DFT results

NpPr2O6 (Pnnm)
functional: r2SCAN
total mag. moment w/o 4f contribution: 1 μB per formula unit
magnetic polarization J with 4f moments omitted: 0.071 T